{"compound": "Ti4NiRu3", "space_group": "Pmmm", "method": "DFT (r2SCAN)", "net magnetization [μB per atom]": 0.00}
{"compound": "La2ZnSe", "space_group": "Cmcm", "method": "r2SCAN+rVV10", "net magnetization [μB per atom]": 0.00}
{"compound": "CuRu2O6", "space_group": "P321", "method": "DFT (r2SCAN)", "net magnetization [μB per atom]": 0.12}
{"compound": "Ca3CePu2N6", "space_group": "C2/m", "method": "DFT (r2SCAN)", "net magnetization [μB per atom]": 0.67}
{"compound": "Bi6ThO12", "space_group": "P1", "method": "r2SCANh", "net magnetization [μB per atom]": 0.00}
{"compound": "Y6Ga2Al", "space_group": "P-62m", "method": "DFT (r2SCAN)", "net magnetization [μB per atom]": 0.38}
{"compound": "Pb2RuBiO6", "space_group": "P21/c", "method": "vdW-DF2", "remark": "not the ground state", "net magnetization [μB per atom]": 0.30}
{"compound": "Ca15Bi32ZnO64", "space_group": "C2/m", "method": "DFT (r2SCAN)", "net magnetization [μB per atom]": 0.00}
{"compound": "VCo4Al5", "space_group": "P4/mmm", "method": "DFT (r2SCAN)", "net magnetization [μB per atom]": 0.00}
{"compound": "Ag5CuBr12", "space_group": "P-1", "method": "r2SCAN+U+rVV10", "net magnetization [μB per atom]": 0.00}
{"compound": "Hg2Mn2SeTe3", "space_group": "P3m1", "method": "WC", "net magnetization [μB per atom]": 1.24}
{"compound": "Li4Mn3Ti5O16", "space_group": "Cm", "method": "r2SCAN+U", "remark": "the magnetic order is undecided", "net magnetization [μB per atom]": 0.18}
{"compound": "GePN3", "space_group": "Cc", "method": "hybrid DFT (HSE06)", "net magnetization [μB per atom]": 0.00}
{"compound": "ZrNbCo4Sn2", "space_group": "P4/mmm", "method": "r2SCAN+rVV10", "net magnetization [μB per atom]": 0.62}
{"compound": "Sr2CrRuO6", "space_group": "P63mc", "method": "DFT (r2SCAN)", "net magnetization [μB per atom]": 0.00}
{"compound": "K2WOCl5", "space_group": "I4mm", "method": "r2SCAN+U+rVV10", "net magnetization [μB per atom]": 0.00}